DFT results

* Cd2BaSb2 in Pnma, temperature: 300: hybrid DFT (HSE06) largest eigenvalue of the κ_l tensor at 300 K (HSE06 + BTE) 0.89 W/mK, orientation-averaged phonon thermal conductivity at 300 K excluding phonon-isotope scattering (BTE with the HSE06 hybrid functional) 0.60 W/mK, 4-phonon scattering normalised by total scattering for heat-transporting modes at 300 K (phonon Boltzmann equation, HSE06 hybrid DFT) 13.7 %, Λ_50 at 300 K (phonon BTE, HSE06) 6.3 nm, κ_lat (a axis, 300 K, HSE06 BTE) 0.43 W/mK, HSE06-BTE κ_l ∥ b at 300 K 0.89 W/mK